Computed values

formula & space group & theory & result \\
\hline
PdPtGeSi & Pmn21 & PET-OMat-S (machine-learned potential) & volume of the conventional unit cell (8 atoms) 127.7 Å³ \\
Y3Ni5Al19 & Cmcm, orthorhombic & DFT (r2SCAN) & cell volume V 1730 Å³; number of formula units Z 4 \\